According to DFT-LDA, the lithium iron arsenide Li4FeAs2 [Immm] has a total magnetic moment per atom of 0.38 μB/atom.
At the r²SCAN+U level, Fe2CsP5O16 [Pc] shows a total magnetic moment per atom of 0.00 μB/atom.